Calculated properties

Compound & Symmetry & System & Functional & Remark & Relative energy E$_{rel}$ (reference: Fm-3m ordering) [meV atom⁻¹] \\
\hline
Ir2HgGa & P42/mmc & - & PBEsol & doubtful: two programs disagree under PBEsol & -57.74 \\
Ba$_{2}$MgMoO$_{6}$ & P4/mmm & P4/mmm order with 33% unlike pairs & PBEsol & - & 169.1 \\